According to DFT (r2SCAN), rhombohedral CoMn (R-3m) has a mean Bader basin volume (Mn) of 12.6 Å³ and a mean Bader basin volume (Co) of 12.7 Å³.